Computed values

HSE06 run on CsAuS in No. 63 finished: calculated minimum direct band gap = 2.98 eV